Calculated properties

montroydite (HgO) (Pnma), -2% biaxial strain in the (001) plane | G0W0+BSE | Eb (lowest direct exciton) 0.533 eV
SrPb2O2I2 (C2/m) | HSE06+BSE | Eb (lowest direct exciton) 0.451 eV | EX (lowest bright state) 2.997 eV | n at 589 nm including e–h interaction 2.504
PbB2ZrS3O3 (P1) | HSE06+BSE | Eb (lowest direct exciton) 0.499 eV | EX (lowest bright state) 2.926 eV | n at 589 nm including e–h interaction 2.655
InNbO4 (P2/c) | HSE06+BSE | Eb (lowest direct exciton) 0.545 eV | EX (lowest bright state) 4.457 eV | n at 589 nm including e–h interaction 2.326